DFT results

Q: What does PET-OMat-S (machine-learned potential) give for the (0 1 0) Sc₂MnFeCGe₂ surface in Cm (7.3 Å film)?
A: The surface formation energy is 1.85 J/m^2.

Task: estimate the r2SCAN+rVV10 result for the strontium lead tin bromide SrPb₂SnBr₈ in P2/m.
Answer: energy above the ground-state hull 51 meV per atom, cohesive energy 3.25 eV/atom, density 4.85 g/cc and ΔHf (incl. SOC) -1.238 eV/atom

Q: What does HSE06 give for the indium aluminum arsenide In₃Al₄As₇ in R3m?
A: The calculated Eg is 1.47 eV.

Task: estimate the r2SCAN result for Y2NiGa12 in P4/nbm.
Answer: free-carrier plasma frequency 3.97 eV, √⟨v_F²⟩ 7.09 ×10⁵ m/s, electrical resistivity times electron MFP 25.5 ×10⁻¹⁶ Ω m², lowest Drude plasma frequency 2.43 eV, Drude plasma energy (maximum over directions) 4.55 eV and ρ0λ along the best axis 20.1 ×10⁻¹⁶ Ω m²

Q: What does r2SCAN+rVV10 give for the copper ruthenium oxide CuRuO₄ in Cmmm?
A: The density is 6.35 g/cc, the cohesive energy is 4.61 eV/atom and the density of states at the Fermi energy is 0.11 per eV per atom.

Q: What does r2SCAN give for the Ni-Cu-Ag compound NiCu₃Ag₂ in P3̄m1 (+2% uniaxial strain along [0001])?
A: The softest optical mode frequency at q = 0 (negative if unstable) is 43.66 cm⁻¹.

Task: estimate the r2SCAN+rVV10 result for the (101̄7) Li₂Mg₁₂ScAlO₁₆ surface in R3̄m (remark: may be polar).
Answer: surface formation energy 1.90 J/m^2

Task: estimate the r2SCAN+U shifted to the HSE06 gap result for La2MnO5 in P21/c.
Answer: refractive index at 589 nm in a direction 4° from the a axis 2.41, refractive index along the b axis at 589 nm 2.46 and refractive index approximately perpendicular to (001) at a wavelength of 589 nm 2.48

Task: estimate the MACE-MPA-0 (machine-learned potential) result for V substituting for Al in Al in I4/mmm (1 in 36).
Answer: substitution energy E_sub -0.66 eV

Q: What does r2SCAN+SOC give for the lutetium zirconium oxide Lu₂ZrO₅ in Cmcm?
A: The spin splitting ΔEVB is 0.00 meV, the spin-splitting coefficient αVB is 0.00 eV Å, the conduction-band spin splitting is 0.00 meV and the conduction-band spin-splitting coefficient α is 0.00 eV Å.

Q: What does r2SCAN give for the tin vanadium oxide Sn₃V₄O₁₆ in C2/m?
A: The formation energy is -2.11 eV/atom.

Q: What does r2SCAN give for Sc₄S₃Cl₂ in R3̄m?
A: The bulk modulus K is 34 GPa.

Task: estimate the r2SCAN+rVV10 result for amorphous Ta61Bi39 oxide (remark: a learned potential made the glass).
Answer: optical relative permittivity ε_opt 4.69 and ε_static 27.5

Task: estimate the r2SCAN+rVV10 and r2SCAN result for ordered MgTe₀.₈S₀.₂ in I4̄m2.
Answer: electron Fröhlich parameter αe 0.682, binding energy of the electron polaron 27 meV, effective mass of the electron polaron 0.32 m₀, hole–LO-phonon Fröhlich coupling αh 1.31 and stabilisation energy of the hole polaron 52 meV

Q: What does r2SCAN give for the Nb-Pt-Ga compound NbPtGa in F4̄3m?
A: The wavenumber of the highest-lying longitudinal polar phonon is 240 cm⁻¹.

Task: estimate the r2SCAN+rVV10 result for a cubic Ta(100)/tetragonal HfO₂(001) junction.
Answer: shortest interfacial contact distance 2.01 Å and interfacial dipole energy -0.268 eV

Task: estimate the r2SCAN+rVV10 result for the cesium calcium gallium sulfide CsCaGaS₃ in Cmcm.
Answer: abs(CQ) for Ca 1.56 MHz, highest ν_NQR(Ca) 0.331 MHz, electric field gradient Vzz at Ga -10.1 ×10²¹ V/m², electric field gradient asymmetry η at the gallium nucleus 0.25, abs(CQ) for Ga 41.8 MHz and highest ν_NQR(Ga) 21.1 MHz

Q: What does r2SCAN give for KSrB₅O₉ in P2₁/c?
A: The shear modulus μ is 25.7 GPa, the Young's modulus (Y) is 65.5 GPa, the Poisson's ratio (μ) is 0.27, the density is 2.85 g/cc, the incompressibility K is 44.7 GPa and the universal anisotropy factor AU is 1.3.

Q: What does r2SCAN give for the Sc-Hf-Fe-Cu compound ScHfFeCu in P4mm?
A: The calculated fundamental gap including spin–orbit effects is 0.00 eV.

Q: What does r2SCAN+rVV10 give for ordered TlBr₀.₂₅Cl₀.₇₅ in Pmmm?
A: The VBM-referenced center of mass of the occupied Cl 3p partial DOS is -2.08 eV.

Q: What does r2SCAN+U give for the lutetium nickel oxide Lu₃Ni₅O₁₂ in Ia3̄d?
A: The net magnetic moment μ is 0.00 μ_B/atom.

Q: What does r2SCAN with HSE06's shift give for zinc gallium zirconium oxide glass (Ga/(Zn+Ga+Zr) = 0.28, Zr/(Zn+Ga+Zr) = 0.17) (remark: a learned potential made the glass)?
A: The real part of the refractive index at 633 nm is 1.997.

Q: What does r2SCAN shifted to the HSE06 gap give for the potassium lead cadmium oxide K₂PbCdO₄ in P2/m?
A: The 589 nm refractive index for polarization 32° off the c-axis is 1.99, the refractive index along the b axis at 589 nm is 2.11 and the refractive index at 589 nm in a direction 14° from the a axis is 2.16.

Q: What does r2SCAN give for KAg2InF6 in P21/c?
A: The electron effective mass m* is 0.52 m₀.